Formula, Symmetry, Method, Result
Li7AsN4, #137, r²SCAN, NN As–N separation 1.83 Å; NN Li–N separation 2.05 Å
VRh2Ir8, #12, r²SCAN, closest Ir–Ir contact distance 2.64 Å; NN V–Ir separation 2.67 Å; NN Rh–Ir separation 2.70 Å
VRh6Ir2, #12, r²SCAN, NN Rh–Ir separation 2.62 Å; closest Rh–Rh contact distance 2.63 Å; NN V–Ir separation 2.63 Å
YZn10Al2, #69, r²SCAN, closest Zn–Zn contact distance 2.53 Å; NN Zn–Al separation 2.59 Å; NN Y–Zn separation 3.09 Å
YbBiO2I, #11, r²SCAN, NN Bi–O separation 2.15 Å; NN Yb–O separation 2.31 Å; NN Yb–I separation 3.27 Å
Cs3MnCl5, #140, r2SCAN+U+rVV10, NN Mn–Cl separation 2.35 Å; NN Cs–Cl separation 3.39 Å
VZn2Al8, #12, r²SCAN, closest Zn–Zn contact distance 2.68 Å; NN Zn–Al separation 2.72 Å; closest Al–Al contact distance 2.73 Å; NN V–Al separation 2.76 Å
K2CdHfS4, #10, r²SCAN, NN Hf–S separation 2.57 Å; NN Cd–S separation 2.68 Å; NN K–S separation 3.05 Å
PdPtBr6, #162, r2SCAN+rVV10, NN Pt–Br separation 2.49 Å; NN Pd–Br separation 2.64 Å
TlYSn2Cl8, #2, r2SCAN+rVV10, NN Sn–Cl separation 2.53 Å; NN Y–Cl separation 2.62 Å; NN Tl–Cl separation 3.13 Å
NiIr2InB, #123, r²SCAN, NN Ni–B separation 1.97 Å; NN Ir–B separation 2.06 Å; NN Ir–In separation 2.85 Å
AuAl5S8, #216, r²SCAN, NN Al–S separation 2.33 Å; NN Au–S separation 2.39 Å